Computed values

monoclinic Cs₂Li₂SnCl₆ (space group C2/m) was studied in DFT-HSE06, where its calculated energy band gap equals 4.21 eV. monoclinic Ag₂CdSnS₄ (space group Pm) was studied in DFT-HSE06, where its calculated energy band gap equals 0.42 eV. cubic HfTcFeSb (space group F4̄3m) was studied in DFT-HSE06, where its calculated energy band gap equals 1.21 eV. Within DFT-HSE06, monoclinic V₄Ni (space group C2/m) ((001) biaxial strain, ε = -3%) is found to have a calculated energy band gap of 0.00 eV. C12H14CoLiN10O2 (space group C2/c) was studied in DFT-HSE06, where its calculated energy band gap equals 6.07 eV. Within DFT-HSE06, tetragonal CsRbGeCl₄ (space group I4mm) (ε = +2% along [110], all other strain components zero) is found to have a calculated energy band gap of 2.38 eV. cubic NF₃ (space group P2₁3) was studied in DFT-HSE06, where its calculated energy band gap equals 9.31 eV. orthorhombic Ta₃N₅ (at the r2SCAN geometry) was studied in an optimally tuned hybrid with spin-orbit coupling, where its calculated energy band gap equals 2.09 eV. Within DFT-HSE06, triclinic CsAg₂HgF₈ (space group P1̄) is found to have a calculated energy band gap of 0.00 eV. trigonal In₂Bi₂S₅ (space group P3̄m1) (using the In₂Bi₂Se₅ cell parameters) was studied in r²SCAN+D3(BJ), where its calculated energy band gap equals 0.00 eV. orthorhombic BaCuAs₂ (space group Cmcm) (-1.5% equibiaxial strain in (001), other strain components zero) was studied in DFT-r2SCAN, where its calculated energy band gap equals 0.00 eV. Within DFT-HSE06, monoclinic Pb₂O₃ (space group P2₁/c) (under 8 GPa) is found to have a calculated energy band gap of 2.00 eV. CsNiRuBr6 (space group P312) was studied in DFT-HSE06, where its calculated energy band gap equals 1.96 eV. The (11-20) surface of InAl3PAs3 (space group R3m) (10.1 Å film) was studied in DFT-PBEsol, where its calculated energy band gap equals 0.81 eV. Within DFT-HSE06, orthorhombic RbInTe (space group Cmcm) is found to have a calculated energy band gap of 0.20 eV. tetragonal BaCrPdAs₂ (space group I4̄m2) was studied in DFT-r2SCAN, where its calculated energy band gap equals 0.00 eV. Within G0W0 with spin-orbit coupling, tetragonal BaLa₂Te₄ (space group I4̄2d) is found to have a calculated energy band gap of 2.00 eV. tetragonal Pb₂BeSi₂O₇ (space group P4₂/mnm) was studied in DFT-HSE06, where its calculated energy band gap equals 4.70 eV. Within DFT-HSE06, Ba2Mn2S5 (space group P4/mmm) is found to have a calculated energy band gap of 0.00 eV. TlAgIrBr6 (space group P312) was studied in DFT-HSE06, where its calculated energy band gap equals 0.00 eV. BaSr2O3 (space group Immm) was studied in DFT-HSE06, where its calculated energy band gap equals 3.92 eV. rhombohedral Ni₃NbO₆ (space group R3̄) was studied in r²SCAN+U, where its calculated energy band gap equals 0.53 eV. Within N12-SX, Ba3Sr3As2PBr3 (space group Cm) (+3.6% biaxial strain in the (010) plane, other dimensions held) is found to have a calculated energy band gap of 2.16 eV. Within DFT-PBEsol, orthorhombic Fe₂CoPt₂Ni₃ (space group Pmmm) (-0.75% axial strain in the [100] direction) is found to have a calculated energy band gap of 0.00 eV. trigonal NaPtIO₆ (space group P3̄1c) was studied in DFT-HSE06, where its calculated energy band gap equals 3.87 eV. Within DFT-HSE06, monoclinic SrHfS₃ (space group P2₁/m) is found to have a calculated energy band gap of 1.82 eV. monoclinic SrAg₂SnSe₂S₂ (space group C2) was studied in DFT-HSE06, where its calculated energy band gap equals 0.81 eV. monoclinic Na₂CaSnSTe₃ (space group Cm) ((100) biaxial strain, ε = +3%) was studied in B3LYP, where its calculated energy band gap equals 2.05 eV. Within r²SCAN+rVV10, orthorhombic Te₂SO₇ (space group Pmn2₁) is found to have a calculated energy band gap of 3.62 eV. SrPbHf2O6 (space group Imm2) was studied in DFT-HSE06, where its calculated energy band gap equals 4.71 eV. Sr3Ir2Ge4 (space group C2/m) was studied in DFT-r2SCAN, where its calculated energy band gap equals 0.00 eV. Within DFT-HSE06, BaScLiTe3 (space group P21/m) is found to have a calculated energy band gap of 1.30 eV.